Computed values

| formula | space group | method | remark | result |
|---|---|---|---|---|
| Ni3Sb | P6_3/mmc | DFT-HSE06 | - | unit cell volume 99.67 Å³; number of formula units Z 2 |
| SrLuFe2O5 | P4/mmm | DFT-r2SCAN | - | unit cell volume 108.2 Å³; number of atoms in the cell 9 |
| AlAs | - | DFT-PBE | - | unit cell volume (Z = 4) 188.3 Å³ |
| CsNbWO6 | Ima2 | DFT-r2SCAN | - | unit cell volume 568.4 Å³; number of atoms in the cell 36; volume per atom 15.79 Å³ |
| InGa2AlN2P2 | Pm | DFT-PBEsol | - | unit cell volume 264.9 Å³; number of formula units Z 2; volume per atom 16.55 Å³ |
| CsRbNa2S2 | P4mm | PET-MAD-S 1.6 (machine-learned potential) | - | unit cell volume (6 atoms) 173.2 Å³; volume per atom 28.86 Å³ |
| wurtzite-derived Mg2PN3 | - | r2SCANh | - | unit cell volume 257.0 Å³; number of formula units Z 4; volume per atom 10.71 Å³ |
| Pt2Si3 | P63/mmc | PET-MAD-S 1.6 (machine-learned potential) | - | unit cell volume 159.4 Å³; number of formula units Z 2 |
| Au2HfIn | Fm-3m | DFT-r2SCAN | - | unit cell volume (16 atoms) 305.6 Å³; volume per atom 19.10 Å³ |
| ordered Sr0.5Ca1.5RhAgN | Fmmm | DFT-PBEsol | - | unit cell volume 774.6 Å³; number of atoms in the cell 40 |
| MgRu3Si4 | P-1 | r2SCAN+rVV10 | - | unit cell volume (Z = 2) 222.6 Å³ |
| NiPS | P21/c | DFT-r2SCAN | - | unit cell volume 190.1 Å³; number of atoms in the cell 12; volume per atom 15.84 Å³ |
| KNaTiO3 | C2/c | SevenNet-0 (machine-learned potential) | - | unit cell volume (24 atoms) 357.0 Å³ |
| Ba2SeH2 | P-3m1 | DFT-HSE06 | - | unit cell volume 136.5 Å³; number of atoms in the cell 5; volume per atom 27.30 Å³ |
| PaCoSi3 | I4mm | DFT-r2SCAN | - | unit cell volume (Z = 2) 153.2 Å³ |
| AgZnGa | P3m1 | PET-MAD-S 1.6 (machine-learned potential) | - | unit cell volume 48.53 Å³; number of formula units Z 1; volume per atom 16.18 Å³ |
| MgInGaTe4 | I-4 | DFT-r2SCAN | - | unit cell volume (Z = 2) 487.3 Å³; volume per atom 34.81 Å³ |
| Ni2CuAl5 | P2 | SevenNet-l3i5 (machine-learned potential) | - | unit cell volume 107.1 Å³; number of atoms in the cell 8 |
| Ca2Pt2Hg | C2/c | DFT-r2SCAN | - | unit cell volume 445.0 Å³; number of atoms in the cell 20 |
| Zr2O | P-3m1 | DFT-PBEsol | - | unit cell volume 47.21 Å³; number of formula units Z 1 |
| Mg2PCl | R3m | MACE-MPA-0 (machine-learned potential) | - | unit cell volume (hexagonal axes) 304.8 Å³; number of atoms in the cell 12 |
| Cd8Te3Se4S | P3m1 | DFT-r2SCAN | - | unit cell volume 491.5 Å³; number of atoms in the cell 16; volume per atom 30.72 Å³ |
| Ge2Bi2Te5 | Cm | DFT-r2SCAN | doubtful: the k-mesh, or the interpolation on it, may be too coarse | unit cell volume 606.1 Å³; number of atoms in the cell 18 |
| AgCuScAlS4 | I-4 | r2SCAN+D3(BJ) | - | unit cell volume (Z = 2) 329.7 Å³ |
| W2NiRu | I4/mmm | DFT-r2SCAN | - | unit cell volume 111.3 Å³; number of atoms in the cell 8 |
| Ti2Pd9Au | P4/mmm | DFT-r2SCAN | - | unit cell volume (12 atoms) 180.6 Å³ |
| Ti3Al7Si2 | Immm | DFT-r2SCAN | - | unit cell volume (Z = 2) 361.9 Å³ |
| Zr2Ta3Ir | P63/mmc | DFT-r2SCAN | - | unit cell volume (Z = 2) 232.0 Å³ |
| MnAlN2 | I-42d | DFT-r2SCAN | - | unit cell volume (16 atoms) 174.6 Å³ |
| FeSeF7 | R3c | r2SCAN+U+rVV10 | - | unit cell volume (hexagonal axes, 162 atoms) 2788 Å³ |
| stannite Cu2ZnSiTe4 | I-42m | DFT (LDA) | - | unit cell volume 401.1 Å³; number of atoms in the cell 16; volume per atom 25.07 Å³ |
| Zr3TlC | Pm-3m | DFT-r2SCAN | - | unit cell volume 95.50 Å³; number of atoms in the cell 5 |